## GaIr2Ta2Sb (I-42d)
r²SCAN results
unit cell volume (24 atoms): 453.6 Å³

## GaZnAg6 (Fm-3m)
GGA-PBEsol results
unit cell volume: 518.1 Å³
number of atoms in the cell: 32

## CdLiNaO2 (P3m1)
r²SCAN results
unit cell volume (5 atoms): 61.70 Å³

## spinel CdY2Se4 (Fd-3m)
GGA-PBE results
unit cell volume: 1644 Å³
number of formula units Z: 8
volume per atom: 29.35 Å³

## CdSrBa (I4mm)
r²SCAN results
unit cell volume (Z = 2): 262.0 Å³
volume per atom: 43.66 Å³

## ZrTh2O6 (P-3m1)
r²SCAN results
unit cell volume: 121.1 Å³
number of formula units Z: 1
volume per atom: 13.45 Å³

## molybdenum mononitride (P2_1/c)
r²SCAN results
unit cell volume (Z = 8): 161.4 Å³

## La4Sr3O9 (R3)
GGA-PBEsol results
unit cell volume (hexagonal axes): 871.5 Å³
number of atoms in the cell: 48

## YBaSe2H (P4/mmm)
r²SCAN results
unit cell volume: 132.7 Å³
number of atoms in the cell: 5

## SnTiBa2O6 (Fm-3m)
PET-MAD-S 1.6+D3(BJ) (machine-learned potential) results
unit cell volume: 531.9 Å³
number of atoms in the cell: 40

## ZrTa2C3 (Immm)
GGA-PBE results
unit cell volume (12 atoms): 140.7 Å³

## cubic double perovskite CuBiCs2Br6
r²SCAN+rVV10 results
unit cell volume (40 atoms): 1314 Å³

## Ni2CoGe4 (C2/m)
r²SCAN results
unit cell volume: 196.0 Å³
number of atoms in the cell: 14

## RhFeO3 (C2/m)
r²SCAN+U results
unit cell volume (Z = 4): 225.2 Å³
volume per atom: 11.26 Å³

## Pd5Mn3 (Cmmm)
GGA-PBEsol results
unit cell volume (Z = 2): 225.8 Å³

## KSnAs (P63mc)
GGA-PBE results
unit cell volume: 197.9 Å³
number of formula units Z: 2

## Al4TaC5 (I4/m)
PET-OMat-S (machine-learned potential) results
unit cell volume: 202.1 Å³
number of atoms in the cell: 20
volume per atom: 10.10 Å³

## Pt2W4C3 (P6_3/mmc)
r²SCAN results
unit cell volume: 219.4 Å³
number of atoms in the cell: 18
volume per atom: 12.19 Å³

## silver orthothiophosphate (Pmn2_1)
GGA-PBEsol results
unit cell volume (16 atoms): 329.7 Å³

## Zr2SrLiF11 (Cm)
r²SCAN results
unit cell volume: 449.4 Å³
number of atoms in the cell: 30

## HgY26La4N30 (P4/mmm)
r²SCAN results
unit cell volume: 980.3 Å³
number of formula units Z: 1

## Ca2In2S5 (P-3m1)
PET-MAD-S 1.6+D3(BJ) (machine-learned potential) results
unit cell volume: 223.8 Å³
number of atoms in the cell: 9

## Si3Ge2Sn (Cm)
PET-OMat-S (machine-learned potential) results
unit cell volume: 571.4 Å³
number of atoms in the cell: 24

## Na3BiO4 (P2/c)
r²SCAN results
unit cell volume (Z = 2): 207.4 Å³